{"formula": "Co1 Sn1", "sg": "Pm-3m", "xc": "LDA", "D(E) averaged from about 0.2 eV below to about 0.2 eV above EF [states/eV per atom]": 0.978, "average band velocity magnitude at EF [10⁵ m/s]": 2.378, "spin polarization P close to the Fermi level [%]": -63.45, "largest atomic spin magnetic moment [Bohr magnetons]": 0.668}
{"formula": "Ac2 Ce1 O6 Rb3", "sg": "C2/m", "xc": "r2SCAN+U", "volume magnetization μ0M [T]": 0.047}